{"formula": "CsZnAs", "sg": "#194", "xc": "DFT-r2SCAN", "ρ_calc [g/cm^3]": 4.92, "energy above the lowest-energy combination of other phases [meV per atom]": -71, "cohesive energy of the solid [eV per atom]": 2.24}
{"formula": "Zr₃Ir", "sg": "#121", "xc": "DFT-r2SCAN", "ρ_calc [g/cm^3]": 9.30, "energy above the lowest-energy combination of other phases [meV per atom]": 1, "cohesive energy of the solid [eV per atom]": 6.62, "DOS at the Fermi level [per eV per atom]": 1.00}
{"formula": "manganese carbodiimide", "sg": "#166", "xc": "DFT-r2SCAN", "ρ_calc [g/cm^3]": 3.46, "energy above the lowest-energy combination of other phases [meV per atom]": 6, "cohesive energy of the solid [eV per atom]": 5.41}
{"formula": "CdMnSi₂O₆", "sg": "#5", "xc": "r2SCAN+U", "ρ_calc [g/cm^3]": 4.41, "energy above the lowest-energy combination of other phases [meV per atom]": 15}
{"formula": "sodium diselenide", "sg": "#194", "xc": "r2SCAN+rVV10", "ρ_calc [g/cm^3]": 3.43, "energy above the lowest-energy combination of other phases [meV per atom]": -12, "cohesive energy of the solid [eV per atom]": 2.90, "experiment": "density = 3.35 g/cm³ (Li2O2 type)"}
{"formula": "CeCoZn", "sg": "#62", "xc": "DFT-r2SCAN", "ρ_calc [g/cm^3]": 8.19, "energy above the lowest-energy combination of other phases [meV per atom]": 8, "cohesive energy of the solid [eV per atom]": 3.68, "DOS at the Fermi level [per eV per atom]": 0.93}
{"formula": "La₂P", "sg": "#166", "xc": "r2SCAN+rVV10", "ρ_calc [g/cm^3]": 5.01, "energy above the lowest-energy combination of other phases [meV per atom]": 87, "cohesive energy of the solid [eV per atom]": 5.13, "DOS at the Fermi level [per eV per atom]": 0.60}
{"formula": "TlBiXeO2", "sg": "Cmcm", "xc": "r2SCAN+rVV10", "ρ_calc [g/cm^3]": 6.75, "cohesive energy of the solid [eV per atom]": 2.98}
{"formula": "UMnAsN", "sg": "#129", "xc": "r2SCAN+rVV10", "ρ_calc [g/cm^3]": 9.43, "energy above the lowest-energy combination of other phases [meV per atom]": -58, "cohesive energy of the solid [eV per atom]": 5.52, "DOS at the Fermi level [per eV per atom]": 0.47}
{"formula": "Mn₈Al₃B₆", "sg": "#65", "case": "ISPIN = 1", "xc": "DFT-r2SCAN", "ρ_calc [g/cm^3]": 6.26, "cohesive energy of the solid [eV per atom]": 4.50, "DOS at the Fermi level [per eV per atom]": 1.108}
{"formula": "Li₃MgPt₂Sb₂", "sg": "#122", "xc": "DFT-r2SCAN", "ρ_calc [g/cm^3]": 8.59, "energy above the lowest-energy combination of other phases [meV per atom]": 39, "cohesive energy of the solid [eV per atom]": 3.59, "DOS at the Fermi level [per eV per atom]": 0.19}
{"formula": "BaCuAs", "sg": "#187", "xc": "DFT-r2SCAN", "ρ_calc [g/cm^3]": 6.10, "energy above the lowest-energy combination of other phases [meV per atom]": -34, "cohesive energy of the solid [eV per atom]": 3.83}
{"formula": "YbAgPb", "sg": "#189", "xc": "DFT-r2SCAN", "ρ_calc [g/cm^3]": 10.78, "energy above the lowest-energy combination of other phases [meV per atom]": 41, "cohesive energy of the solid [eV per atom]": 2.99, "DOS at the Fermi level [per eV per atom]": 1.06}
{"formula": "CsLi3Zn2Se4", "sg": "Imm2", "xc": "DFT-r2SCAN", "ρ_calc [g/cm^3]": 4.27, "energy above the lowest-energy combination of other phases [meV per atom]": 31, "cohesive energy of the solid [eV per atom]": 3.05}
{"formula": "CsFe₄S₄I", "sg": "#65", "xc": "DFT-r2SCAN", "ρ_calc [g/cm^3]": 3.93, "cohesive energy of the solid [eV per atom]": 4.02}
{"formula": "lead sesquioxide", "sg": "#14", "xc": "r2SCAN+rVV10", "ρ_calc [g/cm^3]": 10.01, "energy above the lowest-energy combination of other phases [meV per atom]": -5, "cohesive energy of the solid [eV per atom]": 4.10, "experiment": "density = 10.05 g/cm³ (monoclinic)"}